Calculated properties

Formula  Symmetry  Method  Result
cerium nickel boride (CeNi5B2)  Immm  r²SCAN  shortest Ni–B bond length 1.99 Å; shortest Ce–B bond length 2.82 Å
Sr2PtAgN  P4/mmm  r²SCAN  shortest Pt–N bond length 1.92 Å; shortest Sr–N bond length 2.71 Å; shortest Sr–Ag bond length 3.32 Å